DFT results

Calculations on AlBiO6Te (P312, no. 149) (at 300 K) with DFT-r2SCAN yield a median MFP of heat-carrying phonons of 22 nm, a κ-weighted median phonon speed of 2.6 km s⁻¹ and a median lifetime of heat-carrying phonons of 11 ps.
With DFT-r2SCAN, we obtain for witherite (BaCO3) (Pnma, no. 62) (at 300 K) a median MFP of heat-carrying phonons of 13 nm, a κ-weighted median phonon speed of 2.2 km s⁻¹ and a median lifetime of heat-carrying phonons of 5.6 ps.